Computed values

crystal	symmetry	method	remark	result
bcc ruthenium metal	-	DFT-PBE	-	volume of the conventional unit cell (2 atoms) 28.73 Å³; volume per atom 14.36 Å³
RbKAuP	P2_1/m, no. 11	hybrid DFT (HSE06)	-	cell volume 241.7 Å³; number of formula units Z 2
MnMo2S4	C2/m	DFT (r2SCAN)	-	volume of the conventional unit cell 239.5 Å³; number of formula units Z 2
Fe7InN2	Fm-3m, no. 225	SevenNet-l3i5 (machine-learned potential)	-	conventional cell volume (Z = 4) 439.8 Å³
IrAl4	C2/m, no. 12	DFT (r2SCAN)	-	unit cell volume (Z = 4) 317.4 Å³
La2O2Cl	I4/mmm	r2SCAN+rVV10	-	unit cell volume 446.2 Å³; number of atoms in the cell 20
Y4Sb2O	I4/mmm, no. 139	DFT-PBE	doubtful	cell volume (Z = 2) 343.0 Å³
Nb4Ti2Mo3	P-3m1, no. 164	MACE-MPA-0 (machine-learned potential)	-	cell volume V (Z = 1) 152.5 Å³
MgAg2GeS4	I-42m, no. 121	DFT (r2SCAN)	-	cell volume V (16 atoms) 357.2 Å³
Sm2NiSiF2	P6_3/mmc, no. 194	DFT (r2SCAN)	-	conventional cell volume 204.7 Å³; number of atoms in the cell 12
Sr2CoO3H	Immm, no. 71	SevenNet-l3i5 (machine-learned potential)	-	conventional cell volume (Z = 2) 179.2 Å³; volume per atom 12.80 Å³
PbTi2O5	Pmmn, no. 59	DFT (r2SCAN)	-	volume of the conventional unit cell 220.0 Å³; number of formula units Z 2
NiTeO4	Imma, no. 74	r2SCAN+U	-	unit cell volume 314.4 Å³; number of formula units Z 4; volume per atom 13.10 Å³
BaZnF4	R-3m	PET-MAD-S 1.6 (machine-learned potential)	-	conventional cell volume (hexagonal axes) 268.8 Å³; number of formula units Z 3
NdCu2In	Fm-3m	PET-OMat-S (machine-learned potential)	-	cell volume (Z = 4) 309.0 Å³; volume per atom 19.31 Å³
WCu2Al	P4/mmm, no. 123	TM	-	conventional cell volume (4 atoms) 51.91 Å³
BaMn3O6	C2, no. 5	DFT (r2SCAN)	-	unit cell volume 1459 Å³; number of atoms in the cell 120
Cu2InScO4	P-3m1	DFT-PBE	-	unit cell volume 109.4 Å³; number of formula units Z 1; volume per atom 13.67 Å³
HfGe2TiO8	C2/m, no. 12	DFT-PBEsol	-	unit cell volume 251.9 Å³; number of atoms in the cell 24; volume per atom 10.50 Å³
Ir2Cu	I4/mcm, no. 140	MACE-MPA-0 (machine-learned potential)	-	unit cell volume (12 atoms) 164.9 Å³
SrAuScTe3	Cmcm, no. 63	r2SCAN+rVV10	-	unit cell volume 684.7 Å³; number of atoms in the cell 24; volume per atom 28.53 Å³
Ca2AuZn2	Immm, no. 71	DFT-PBEsol	-	unit cell volume (Z = 2) 217.8 Å³
HfCo2Cu	P4/mmm, no. 123	MACE-MPA-0 (machine-learned potential)	-	volume of the conventional unit cell (Z = 1) 52.76 Å³
RbCu2AgTeSe	Cm, no. 8	hybrid DFT (HSE06)	-	unit-cell volume (Z = 2) 392.8 Å³